| Compound | Symmetry | Theory | Result |
|---|---|---|---|
| Mg6Pt2Ag | P-3m1, trigonal | HSE06 | unit cell volume (Z = 1) 160.0 Å³; volume per atom 17.78 Å³ |
| Sr2CrF6 | Cmce, orthorhombic | SevenNet-0 (machine-learned potential) | unit cell volume 567.2 Å³; number of atoms in the cell 36 |
| KCsLiVTe4 | I-4, tetragonal | PBEsol | unit cell volume 596.8 Å³; number of formula units Z 2 |
| BaRhAg2 | R-3m, rhombohedral | PBEsol | unit cell volume (hexagonal axes, 12 atoms) 293.4 Å³ |
| cubic ZrO2 | Fm-3m | PBE | unit cell volume (12 atoms) 133.7 Å³ |
| YNiSb | P63/mmc, hexagonal | LDA | unit cell volume (6 atoms) 118.2 Å³ |
| RePt | P-6m2 | r²SCAN | unit cell volume (2 atoms) 29.62 Å³ |
| KBi2ScTiOs2O12 | P1, triclinic | HSE06 | unit cell volume (Z = 1) 246.2 Å³ |
| FrTl2NbSe2S2 | Fmm2, orthorhombic | mBEEF | unit cell volume (Z = 4) 1131 Å³ |
| La4AgHgCu2Sb8 | I-42m, tetragonal | PET-MAD-S 1.6 (machine-learned potential) | unit cell volume (32 atoms) 836.5 Å³ |
| Nb2Au2C | P-3m1, trigonal | r²SCAN | unit cell volume 78.55 Å³; number of formula units Z 1 |
| SrOs2O6 | P-31m, trigonal | AM05 | unit cell volume (9 atoms) 125.3 Å³ |
| ZrNi15Sb4 | P4/mmm, tetragonal | r²SCAN | unit cell volume 252.6 Å³; number of formula units Z 1 |
| Sc4Ir2Pt | R-3m, rhombohedral | HISS | unit cell volume (hexagonal axes) 392.2 Å³; number of formula units Z 3; volume per atom 18.67 Å³ |
| LaSn2IBr6 | P21, monoclinic | r2SCAN+rVV10 | unit cell volume (Z = 2) 649.6 Å³ |
| Zr4RuRh | P4/mmm, tetragonal | WC | unit cell volume 112.2 Å³; number of atoms in the cell 6 |
| MgY2Ag | P4/mmm | HSE06 | unit cell volume (4 atoms) 103.2 Å³; volume per atom 25.80 Å³ |
| Al2PAs | P-4m2, tetragonal | LDA | unit cell volume 84.82 Å³; number of formula units Z 1 |
| Ta2Ru | I4/mmm | r²SCAN | unit cell volume (6 atoms) 98.88 Å³ |
| V2Co | I4/mcm | PBEsol | unit cell volume 146.3 Å³; number of formula units Z 4 |
| TaNbAsP | Imm2, orthorhombic | r²SCAN | unit cell volume 133.1 Å³; number of formula units Z 2 |
| PdRu5GeSi5 | P4mm | PBEsol | unit cell volume 160.4 Å³; number of atoms in the cell 12 |
| SnSi3 | R-3m, rhombohedral | HSE06 | unit cell volume (hexagonal axes) 562.7 Å³; number of formula units Z 6 |
| GeSi2O6 | C2, monoclinic | rigid-ion Morse (force field) | unit cell volume 247.4 Å³; number of formula units Z 2 |